First-principles data

Crystal & Space group & Functional & Result \\
\hline
NaCu2InI6 & C2/m & r²SCAN+rVV10 & unit cell volume 664.8 Å³; number of atoms in the cell 20 \\
TiOsGa$_2$ & F$\bar{4}$3m & LAK & unit cell volume 238.6 Å³; number of atoms in the cell 16 \\
Hf2AlGe3 & Amm2 & DFT-r2SCAN & unit cell volume (12 atoms) 211.7 Å³ \\
Ta4SiC2As & P-6m2 & rev-vdW-DF2 & unit cell volume 111.9 Å³; number of atoms in the cell 8 \\
B$_2$SO$_6$ & C2 & r²SCAN+rVV10 & unit cell volume (18 atoms) 161.8 Å³ \\
Hf$_4$C$_2$AsSe & P$\bar{6}$m2 & SevenNet-0 (machine-learned potential) & unit cell volume 127.5 Å³; number of atoms in the cell 8; volume per atom 15.94 Å³ \\
Sr$_8$InAl$_2$ & Immm & DFT-r2SCAN & unit cell volume 859.1 Å³; number of atoms in the cell 22; volume per atom 39.05 Å³ \\
Cs2RbInF6 & R-3 & SevenNet-0 (machine-learned potential) & unit cell volume (hexagonal axes, 30 atoms) 670.3 Å³ \\
alpha′-CoFe & - & PW91 & unit cell volume (2 atoms) 23.11 Å³ \\
Na$_2$HgSnS$_4$ & I$\bar{4}$2m & DFT-r2SCAN & unit cell volume 430.9 Å³; number of atoms in the cell 16; volume per atom 26.93 Å³ \\
TlDySe$_2$ & R$\bar{3}$m & r²SCAN+rVV10 & unit cell volume (hexagonal axes) 342.0 Å³; number of atoms in the cell 12 \\
Ni$_2$AlAs & Pmc2$_1$ & MACE-MPA-0 (machine-learned potential) & unit cell volume 109.3 Å³; number of atoms in the cell 8 \\
Hf$_2$ZrTiS$_8$ & P2/m & PBE+D3(BJ) & unit cell volume 250.3 Å³; number of atoms in the cell 12; volume per atom 20.86 Å³ \\
SrP3 & C2/m & PET-OMat-S (machine-learned potential) & unit cell volume (16 atoms) 364.5 Å³ \\
Ga$_3$AlAs$_4$ & P3m1 & GFN1-xTB (tight binding) & unit cell volume 187.3 Å³; number of formula units Z 1; volume per atom 23.41 Å³ \\
PbCdO$_2$ & P4mm & DFT (LDA) & unit cell volume (4 atoms) 67.15 Å³ \\